Fr5PdO2Se [P4/mmm, no. 123] | r2SCAN+rVV10 | sizes of spin moments (with spin-orbit coupling, Pd): 0.40 μB | sizes of spin moments (with spin-orbit coupling, O): 0.25 μB | net spin moment (with spin-orbit coupling): 0.98 μB per formula unit
Eu2SiTe2S2 [P21/m] | r2SCAN+rVV10 | sizes of spin moments (with spin-orbit coupling, Eu): 6.82 μB | net spin moment (with spin-orbit coupling): 13.91 μB per formula unit
W8Mo2Fe [C2/m] | DFT-r2SCAN | sizes of spin moments (with spin-orbit coupling, Fe): 2.68 μB
LiCr2SbO6 [R3] | r2SCAN+U | sizes of spin moments (with spin-orbit coupling, Cr): 2.46 μB | net spin moment (with spin-orbit coupling): 6.00 μB per formula unit
Tl3Cu2NiF9 [P-3m1, no. 164] | r2SCAN+U | sizes of spin moments (with spin-orbit coupling, Cu): 0.75 μB | sizes of spin moments (with spin-orbit coupling, Ni): 1.73 μB
TlSr3NiO6 [C2/c, no. 15] | r2SCAN+U | sizes of spin moments (with spin-orbit coupling, Ni): 0.99 μB | net spin moment (with spin-orbit coupling): 1.00 μB per formula unit
CrRe2O8 [C2/m] | r2SCAN+U+rVV10 | sizes of spin moments (with spin-orbit coupling, Cr): 2.83 μB
RbCmP4O12 [C2/c, no. 15] | DFT-r2SCAN | sizes of spin moments (with spin-orbit coupling, Cm): 6.35 μB | net spin moment (with spin-orbit coupling): 6.84 μB per formula unit